Simulation summary

When SnLa2Te [R-3m] is calculated with r2SCAN+rVV10 (remark: metallic, and in good metals electrons carry most of the heat), the ratio of bulk to shear moduli (K/G) is 1.84, the speed of sound (longitudinal) is 3.77 km/s, the shear wave velocity is 2.11 km/s, the vm is 2.35 km/s, the Debye temperature is 214 K and the minimum lattice thermal conductivity κ_min is 0.42 W/m-K.

We ran r2SCAN meta-GGA on AlZn2Hf2 [P4/mbm] and found that its unscreened Drude plasma energy is 3.49 eV, its smallest principal value of unscreened ħω_p is 3.26 eV, its lowest bulk plasmon energy is 15.91 eV, its plasmonic figure of merit −ε′/ε″ at 633 nm is 0.05, its solar absorptance at zero transmittance is 44 % and its visible transmittance T_vis at a film thickness of 10 nm is 23 %.

We ran HSE06 hybrid DFT on Ag4Ni2F9 [C2/c] and found that its highest Ni on-site moment magnitude within atom-centered spheres is 1.75 Bohr magnetons and its highest Ag on-site moment magnitude within atom-centered spheres is 0.20 Bohr magnetons.

We ran r2SCAN+rVV10 on SnCrS3 [P2_1/m] and found that its elastic shear modulus is 25.5 GPa, its E is 64.1 GPa, its Poisson's ratio (μ) is 0.26, its calculated density is 4.35 g cm⁻³, its bulk modulus of elasticity is 35.9 GPa and its universal anisotropy index A^U is 3.2.

When WMoSeS3 [P3m1] is calculated with r2SCAN meta-GGA (remark: signs depend on the cell's orientation), the second harmonic generation (SHG) coefficient d22 is -3.36 pm/V, the second harmonic generation (SHG) coefficient d33 is 1.60 pm/V and the second harmonic generation (SHG) coefficient d31 is 1.36 pm/V.

We ran r2SCAN+rVV10 with HSE06 band edges on a missing Te atom in ordered AgIn0.5Al0.5Te2 [I-4] and found that its unpaired electron number in the q = +2 state is 0.00, its unpaired electron number in the q = 0 state is 0.00, its unpaired electron number in the q = -1 state is 1 and its unpaired electron number in the q = -2 state is 0.00.

When the BiScO3/Sr0.5Pb0.5Hf0.5Ti0.5O3 heterojunction, (001) orientation, at the in-plane lattice constant of Sr0.5Pb0.5Hf0.5Ti0.5O3 is calculated with a dielectric-dependent hybrid + SOC, the barrier height for holes going from BiScO3 to Sr0.5Pb0.5Hf0.5Ti0.5O3 is -0.023 eV, the calculated Eg(BiScO3) is 3.503 eV and the calculated Eg(Sr0.5Pb0.5Hf0.5Ti0.5O3) is 3.413 eV.

When Hf2ScB6 [P6/mmm] is calculated with r2SCAN meta-GGA, the V/N is 9.9 Å³ per atom.